Calculated properties

With Meep, on r2SCAN, we obtain for Se5Ti in Cmcm an extinction ratio of the wire-grid polariser at a wavelength of 365 nm of 28.6 dB and a 365 nm transmittance as a wire-grid polarizer of 65 %. Calculations on Ca4IrO6 in R-3c with Meep, on r2SCAN yield an extinction ratio of the wire-grid polariser at a wavelength of 365 nm of 2.9 dB and a 365 nm transmittance as a wire-grid polarizer of 88 %.